When an O monovacancy (VO) in Ti2Tb2O5S2 (space group I4/mmm, No. 139) (Wyckoff site 8g, x = 0, y = 0.5, z = 0.1) is calculated with HSE06 (remark: further charges may be stable; 4f levels left out), the double donor level (2+/1+) above E_v is 1.37 eV, the double donor level (2+/1+) below E_c is 0.52 eV, the donor level (1+/0) above E_v is 1.81 eV and the donor level (1+/0) below E_c is 0.08 eV. We ran r2SCAN+U on double perovskite WNiCa2O6 and found that its root-mean-square displacement of tungsten atoms along a at 298 K is 0.057 Å, its root mean square displacement (RMSD) of W along the crystallographic b axis at 298 K is 0.056 Å, its rms displacement of W along c at 298 K is 0.056 Å, its root-mean-square displacement of oxygen atoms along a at 298 K is 0.079 Å, its root mean square displacement (RMSD) of O along the crystallographic b axis at 298 K is 0.079 Å and its rms displacement of O along c at 298 K is 0.080 Å. We ran HSE06 on substitutional P on the Se site (PSe) in Al2BiSe4 (space group P4/nnc, No. 126) and found that its donor level (1+/0) above E_v is 0.66 eV, its donor level (1+/0) below E_c is 2.36 eV, its acceptor level (0/1−) above E_v is 0.75 eV and its acceptor level (0/1−) below E_c is 2.27 eV. When Ca2MgNBi (space group P4/mmm, No. 123) is calculated with r²SCAN, the softest optical mode frequency at q = 0 (negative if unstable) is 80.41 cm⁻¹. When C14H15ClO2 (space group P21) is calculated with r2SCAN+rVV10 shifted to the HSE06 gap, the static refractive index n(0) is 1.71, the electronic contribution to the dielectric constant is 2.91, the refractive index n (λ = 589 nm) is 1.73, the long-wavelength birefringence is 0.192, the birefringence at a wavelength of 589 nm is 0.213 and the Abbe no. is 34. We ran r2SCAN with HSE06 band edges on substitutional Ba on the K site (BaK) in K2AlF5·H2O (space group Cmcm, No. 63) (growth conditions giving the lowest defect formation energy) and found that its formation energy in the +1 charge state with the Fermi level at the valence band maximum is -3.46 eV and its formation energy in the -1 charge state with the Fermi level at the valence band maximum is 10.25 eV. When Cr4MnAgSe8 (space group F-43m, No. 216) (T = 600 K) is calculated with r²SCAN, the wavenumber below which modes carry 50% of the heat in a polycrystal with 100 nm grains is 42 cm⁻¹ and the wavenumber below which modes carry 90% of the heat in a polycrystal with 100 nm grains is 116 cm⁻¹. When LiRb2CsF4 (space group Imm2, No. 44) is calculated with r²SCAN, the calculated band-gap energy is 5.86 eV. When magnesium iodide (0001) grown on tetragonal hafnium oxide (101) is calculated with r2SCAN+rVV10, the interface separation energy is 0.258 J m-2, the d_min (film–substrate) is 3.40 Å and the interface dipole potential step ΔV is -0.117 eV. When Tl3AsS4 (space group Pnma) (on the r2SCAN+rVV10 structure) is calculated with HSE06 with spin-orbit coupling, the calculated band-gap energy is 2.08 eV. When it is measured, the band gap is 1.8 eV. We ran r²SCAN on the (110) surface plane of Y4GaCBi (space group Cmcm, No. 63) (top layer C, then YBi) and found that its work function φ is 3.03 eV. We ran r2SCAN+rVV10 shifted to the HSE06 gap on C8H8O14P2Sn4 (space group P2_1/c, No. 14) and found that its photon energy hν at the 1 per micron onset of direct absorption is 3.74 eV, its calculated absorption onset energy minus bandgap is 0.07 eV, its photon energy hν at the 10 per micron onset of direct absorption is 5.10 eV, its α at 589 nm (direct transitions only) is 0.00 per μm and its photovoltaic efficiency limit of a 0.5 μm film from direct optical transitions is 0.4 %. When Sc3YLa4Se8 (space group R-3m, No. 166) is calculated with r²SCAN, the shear elastic modulus is 36.3 GPa, the Young's modulus E is 94.2 GPa, the ν is 0.30, the crystal density is 5.93 g/cm3, the K is 78.0 GPa and the universal anisotropy index (5G_V/G_R + K_V/K_R − 6) is 3.0. When Sc8MnRh7 (space group Pm-3m) (double counting: fixed, bands: r2scan, kelvin: 600) is calculated with r2SCAN+DMFT at 600 K with a fixed double counting, paramagnetic, the band gap of the paramagnetic state from DMFT is 0.0 eV, the largest PM-state long-lived site magnetic moment along one axis calculated with DMFT is 2.24 Bohr magnetons and the maximum DMFT instantaneous local moment √⟨m_z²⟩ is 2.70 Bohr magnetons. When BiIn2SbTe4 (space group P2/m) is calculated with r2SCAN+rVV10, the plasmonic figure of merit −ε′/ε″ at 633 nm is 0.62, the opaque-surface solar absorptance α_sol is 28 %, the visible light transmittance of a 10 nm film is 16 %, the energy width ΔE of the hyperbolic window is 0.00 eV and the average interband ε₂ between 800 and 2500 nm is 79. We ran r²SCAN on Th2Pd (space group I4/mcm) and found that its ħω_p (intraband, unscreened) is 3.89 eV, its lowest plasmon excitation energy is 12.56 eV, its plasmonic figure of merit −ε′/ε″ at 633 nm is 0.58, its opaque-surface solar absorptance α_sol is 28 %, its visible light transmittance of a 10 nm film is 16 % and its energy width ΔE of the hyperbolic window is 0.00 eV. When an O monovacancy (v_O) in V2Nb2BaO11 (space group R-3m, No. 166) (Wyckoff 9d, x = 0.5, y = 0, z = 0.5, optimal growth conditions for forming this defect) is calculated with r2SCAN with HSE06 band edges (remark: further charges may be stable; By its imaginary polar vibration the perfect crystal would distort at 0 K, and these numbers are for the undistorted form), the E_form (E_F at midgap) is -0.98 eV. We ran r²SCAN on AuNi2Ge4 (space group R-3m, No. 166) and found that its DOS at the Fermi level is 0.32 per eV per atom. We ran r2SCAN+DMFT at 600 K with U = 7.1 eV and a fixed double counting on Fe4CoB3 (space group I4/mcm) (u: 7.1, double counting: fixed, bands: r2scan, kelvin: 600) and found that its share of the density of states projected onto magnetic ions at the poorer gap edge in dynamical mean-field theory (0 if there is no gap or a wide band sets it) is 0.00 %. We ran r2SCAN+U on ReMnF6 (space group R-3, No. 148) and found that its E_above_hull is 0.0 meV per atom, its crystal density is 5.20 g/cm3 and its ΔE_f with SOC is -2.584 eV per atom. When SrCaZnAsP (space group Cmc21) (at 300 K) is calculated with r²SCAN, the force from third-order IFCs as % of that from second-order IFCs at classical thermal displacements is 18, the percentage of the inverse lifetime of heat-carrying phonons due to four-phonon collisions is 8 and the percentage of κ_lat carried by phonon coherences is 7. We ran HSE06 on GaInB2P4 (space group Amm2, No. 38) and found that its calculated largest energy gap near the Fermi level is 0.816 eV and its calculated HOMO-LUMO energy gap ΔE_HL is 0.816 eV. We ran r2SCAN+U on Hg2Co2O2(SO4)2·H2O (space group Pbcm, No. 57) and found that its critical temperature for antiferromagnetic order is 8.6 K, its mean-field ordering temperature is 13 K, its Weiss constant θ is -12 K, its magnon bandwidth W is 2.5 meV, its spin-wave velocity v_sw (maximum) is 1.1 km/s and its velocity of the slowest spin waves is 0.75 km/s. We ran r²SCAN on In2B3N5 (space group I-4m2, No. 119) and found that its average volume per atom is 9.1 A^3/atom. When In2PdCo2Sc5 (space group P4/mbm, No. 127) is calculated with r2SCAN+SOC, the orbital moment per Co atom (M ∥ a) is 0.032 Bohr magnetons. We ran r2SCAN+rVV10 with HSE06 band edges on substitutional P on the S site (PS) in orpiment (diarsenic trisulfide) (crystallographic site 4e, x/a = 0.17, y/b = 0.1, z/c = 0.15) and found that its donor level (1+/0) above E_v is 0.52 eV, its donor level (1+/0) below E_c is 2.21 eV, its acceptor level (0/1−) above E_v is 1.25 eV and its acceptor level (0/1−) below E_c is 1.47 eV. When Cu2CdSiS4(010) grown on CuPN2(110) is calculated with r2SCAN+rVV10, the interface separation energy is 0.702 J m-2, the d_min (film–substrate) is 1.96 Å and the interface dipole potential step ΔV is -0.497 eV. We ran r2SCAN+rVV10 on C5H9NO3S (space group P-1, No. 2) and found that its electric field gradient V_zz at N is -10.2 ×10²¹ V/m², its EFG asymmetry parameter η at the N site is 0.73, its magnitude of e²qQ/h at the N site is 5.02 MHz, its frequency of the uppermost N NQR line is 4.68 MHz, its electric field gradient V_zz at S is -22.7 ×10²¹ V/m² and its EFG asymmetry parameter η at the S site is 0.83. When alpha-strontium germanate is calculated with r2SCAN with independent particles and HSE06's gap, where absorption reaches 1 per μm (remark: by direct transitions alone, 0.25 eV above the indirect gap), the photon energy at α = 1 × 10⁴ cm⁻¹ is 5.57 eV. When MgZnC2N4 (space group R-3m) (2 + 2 superlattice) is calculated with HSE06, the calculated band-gap energy is 3.98 eV. When SnAlAgS4 (space group Imma, No. 74) is calculated with r2SCAN+SOC (remark: The undoped crystal's own electrons and holes change the coefficient by 10 μV/K or more up to 10¹⁹ per cm³ at 900 K, and the second set's often at heavier doping and lower temperature too. Those values hang on the gap, and on giving electrons and holes the same relaxation time. r2SCAN usually makes a gap too narrow. HSE06 gives these bands a gap of 1.41 eV), the intrinsic a-axis conductivity per unit relaxation time (σ_a/τ) at T = 600 K is 0.0024 ×10¹⁸ per Ω m s, the intrinsic a-axis conductivity per unit relaxation time (σ_a/τ) at T = 900 K is 0.068 ×10¹⁸ per Ω m s, the σ_bb/τ at zero doping and T = 600 K is 0.0019 ×10¹⁸ per Ω m s, the σ_bb/τ at zero doping and T = 900 K is 0.056 ×10¹⁸ per Ω m s, the relaxation-time-normalized electrical conductivity of the undoped crystal parallel to the c axis at 600 K is 0.0023 ×10¹⁸ per Ω m s and the relaxation-time-normalized electrical conductivity of the undoped crystal parallel to the c axis at 900 K is 0.064 ×10¹⁸ per Ω m s. We ran r2SCAN with HSE06 band edges on interstitial H in orthorhombic YF3 (space group Pnma) and found that its transition level (1+/1−) above E_v is 6.53 eV and its transition level (1+/1−) below E_c is 3.73 eV.